Simulation summary

## HfZrO₄ (Pc), H interstitial next to a Zr monovacancy, alloy with ordered site occupancy
DFT (r2SCAN) results
remark: v_Zr–H_i(-5) may not be converged
(-3/-5) CTL above the VBM: 4.26 eV

## C14 FeBe₂
DFT (r2SCAN) results
optical absorption per unit volume of a small spherical particle in water between 400 and 700 nm: 14 μm²/μm³
optical absorption per unit volume of a small spherical particle in water between 700 and 1350 nm: 5.1 μm²/μm³

## tetragonal Ca₄BiAs₂ (I-42d)
r2SCAN+rVV10 results
nearest-neighbour Ca–As distance: 2.94 angstrom
nearest-neighbour Ca–Bi distance: 3.14 angstrom

## triclinic CsPaH₂Cl₈ (P-1)
r2SCAN+rVV10 results
m*_DOS (electrons): 29 m₀
effective density of states in the conduction band at room temperature: 4e+21 cm^-3
ΔE to next CB: 0.26 eV
valence-band hole effective mass: 5.9 m₀
density of states effective mass of holes: 8.8 m₀
Nv at room temperature: 6.6e+20 cm^-3